formula	space group	theory	result
Cs2Rb2KNaAs2	P3m1	r²SCAN	cell volume V 323.9 Å³; number of formula units Z 1; volume per atom 40.48 Å³
Ta4SiB	P4/mcc	r²SCAN	cell volume V (Z = 2) 177.2 Å³
Ac5O10Te2I3	C2/m	r²SCAN	unit-cell volume (Z = 2) 905.2 Å³; volume per atom 22.63 Å³
HfNb2O6	P42/mnm	GGA-PBEsol	unit cell volume (Z = 2) 214.6 Å³